{"formula": "Ru3Si2V3", "sg": "R3m", "xc": "r2SCAN", "resistivity–mean free path product along the worst axis [×10⁻¹⁶ Ω m²]": 32.2, "current spin polarization [%]": -47}
{"formula": "AlGe3Tb2", "sg": "Pnma", "xc": "r2SCAN", "resistivity–mean free path product along the worst axis [×10⁻¹⁶ Ω m²]": 54.9}
{"formula": "Au8Zn", "sg": "I4/mmm", "xc": "r2SCAN", "resistivity–mean free path product along the worst axis [×10⁻¹⁶ Ω m²]": 10.2}
{"formula": "N2PdPtSr2", "sg": "Pmmm", "xc": "r2SCAN", "resistivity–mean free path product along the worst axis [×10⁻¹⁶ Ω m²]": 495}
{"formula": "YScCu2", "sg": "Amm2", "xc": "r2SCAN", "resistivity–mean free path product along the worst axis [×10⁻¹⁶ Ω m²]": 18.6}
{"formula": "B3Ru2Sc", "sg": "Cmcm", "xc": "r2SCAN", "resistivity–mean free path product along the worst axis [×10⁻¹⁶ Ω m²]": 54.2, "current spin polarization [%]": 17}
{"formula": "Rh5Sc4Ti", "sg": "P4/mmm", "xc": "r2SCAN", "resistivity–mean free path product along the worst axis [×10⁻¹⁶ Ω m²]": 16.1}
{"formula": "Al2CuHf2Pd3", "sg": "P3m1", "xc": "r2SCAN", "resistivity–mean free path product along the worst axis [×10⁻¹⁶ Ω m²]": 57.9}